[MACE-MPA-0 (machine-learned potential)] cubic barium calcium yttrium oxide BaCaY₄O₈ (F4̄3m): volume of the conventional unit cell = 961.7 Å³, number of formula units Z = 4
[SevenNet-l3i5 (machine-learned potential)] InGa2P2As (Cm): unit cell volume (Z = 2) = 282.6 Å³, volume per atom = 23.55 Å³
[SevenNet-0 (machine-learned potential)] cubic ZrPdNiAl intermetallic (F4̄3m): unit cell volume = 251.0 Å³, number of atoms in the cell = 16
[MS1] tetragonal GeSi₉ (I4̄): cell volume = 408.7 Å³, number of formula units Z = 2
[HSE06] tetragonal indium hafnium antimonide InHfSb (P4/nmm): unit cell volume = 144.3 Å³, number of atoms in the cell = 6
[r2SCAN+U] rhombohedral lithium iron niobium oxide LiFe₂NbO₆ (R3): volume of the unit cell (hexagonal axes, Z = 3) = 313.2 Å³, volume per atom = 10.44 Å³
[r2SCAN] tetragonal ordered KAl₀.₅Ga₀.₅Te₂ (I4̄2m): cell volume = 522.7 Å³, number of atoms in the cell = 16, volume per atom = 32.67 Å³
[PET-OMAD-S (machine-learned potential)] orthorhombic zirconium niobium silicide ZrNbSi₂ (Pmmm): conventional cell volume = 65.81 Å³, number of atoms in the cell = 4
[r2SCAN+rVV10] C16H20Gd2O20S2 (P-1): volume of the conventional unit cell = 590.4 Å³, number of atoms in the cell = 60, volume per atom = 9.840 Å³
[PET-MAD-S 1.6 (machine-learned potential)] V4Pt (R-3m): conventional cell volume (hexagonal axes, Z = 3) = 202.6 Å³
[r2SCAN] tetragonal nickel copper silicide Ni₂CuSi (I4/mmm): unit-cell volume (8 atoms) = 85.79 Å³, volume per atom = 10.72 Å³
[r2SCAN+rVV10] Zr2As3Se (P4mm): unit cell volume (Z = 1) = 116.0 Å³